{"compound": "Tl2BrF3", "space_group": "C2/m", "method": "r²SCAN+rVV10", "valence-band density-of-states effective mass [m_e]": 5.5, "300 K effective density of valence-band states NV [cm⁻³]": 3.2e+20, "energy offset between the first and second valence bands [eV]": 0.25}
{"compound": "C16H14K2N6O5", "space_group": "C2", "method": "r²SCAN+rVV10", "valence-band density-of-states effective mass [m_e]": 11, "300 K effective density of valence-band states NV [cm⁻³]": 8.8e+20, "energy offset between the first and second valence bands [eV]": 0.02}
{"compound": "AuAsSe", "space_group": "P21/c", "method": "r²SCAN+rVV10", "valence-band density-of-states effective mass [m_e]": 1.7, "300 K effective density of valence-band states NV [cm⁻³]": 5.3e+19, "energy offset between the first and second valence bands [eV]": 0.01}
{"compound": "C4H17N2O12P3Zn2", "space_group": "Pc", "method": "r²SCAN+rVV10", "valence-band density-of-states effective mass [m_e]": 12, "300 K effective density of valence-band states NV [cm⁻³]": 1.1e+21, "energy offset between the first and second valence bands [eV]": 0.00}